Simulation summary

Within r2SCAN, harmonic, at constant volume, rhombohedral Ca1 N2 Ta1 in R-3m, rhombohedral is found to have an isochoric heat capacity at 298 K from r2SCAN harmonic lattice dynamics of 78.4 J/(mol K). B2 RuGa in Pm-3m, cubic (element: Ru) was studied in r2SCAN, harmonic, at constant volume, where its isochoric heat capacity at 298 K from r2SCAN harmonic lattice dynamics equals 47.0 J/(mol K). orthorhombic B2 O5 Si1 in Pbam, orthorhombic was studied in r2SCAN, harmonic, at constant volume, where its isochoric heat capacity at 298 K from r2SCAN harmonic lattice dynamics equals 100.0 J/(mol K). Sc3NiC4 in Immm was studied in r2SCAN, harmonic, at constant volume, where its isochoric heat capacity at 298 K from r2SCAN harmonic lattice dynamics equals 144.8 J/(mol K). HfTiAl in P63/mmc was studied in r2SCAN, harmonic, at constant volume, where its isochoric heat capacity at 298 K from r2SCAN harmonic lattice dynamics equals 68.4 J/(mol K). Within r2SCAN, harmonic, at constant volume, Ca3Sn2N2 in I4/mmm is found to have an isochoric heat capacity at 298 K from r2SCAN harmonic lattice dynamics of 154.7 J/(mol K). As measured, V2O5 (Pmmn) has a heat capacity of 130 J/(mol K) (298 K). V2O5 in P4/n was studied in r2SCAN+rVV10, harmonic, at constant volume, where its isochoric heat capacity at 298 K from r2SCAN harmonic lattice dynamics equals 125.3 J/(mol K). As measured, Sn (I41/amd) has a heat capacity of 26.89 J/(mol K) (293 K). tetragonal Sn in I4/mmm, tetragonal was studied in r2SCAN+rVV10, harmonic, at constant volume, where its isochoric heat capacity at 298 K from r2SCAN harmonic lattice dynamics equals 24.4 J/(mol K). orthorhombic Ag2 Ge1 Te4 Tl2 in Fmm2, orthorhombic was studied in r2SCAN+rVV10, harmonic, at constant volume, where its isochoric heat capacity at 298 K from r2SCAN harmonic lattice dynamics equals 219.6 J/(mol K). Within r2SCAN, harmonic, at constant volume, orthorhombic Fe8 Pd1 Rh3 in Immm, orthorhombic is found to have an isochoric heat capacity at 298 K from r2SCAN harmonic lattice dynamics of 276 J/(mol K). CsRbBi2 in P212121 was studied in r2SCAN, harmonic, at constant volume, where its isochoric heat capacity at 298 K from r2SCAN harmonic lattice dynamics equals 98.8 J/(mol K). Within r2SCAN, harmonic, at constant volume, cubic Ga1 Mg3 in Pm-3m, cubic is found to have an isochoric heat capacity at 298 K from r2SCAN harmonic lattice dynamics of 93.6 J/(mol K).